Cu2TaAl (space group Cm) | r2SCAN meta-GGA | unit-cell volume (Z = 38) 2076 Å³
CeLiBi (space group F-43m) | GGA-PBEsol | conventional cell volume 302.6 Å³ | number of formula units Z 4 | volume per atom 25.22 Å³
Fe$_{2}$Pt$_{3}$Ni$_{3}$ (space group Cm) | PET-OMat-S (machine-learned potential) | cell volume 210.2 Å³ | number of formula units Z 2
Mo$_{2}$Co (space group Fm$\bar{3}$m) | rev-vdW-DF2 | unit-cell volume (Z = 4) 185.8 Å³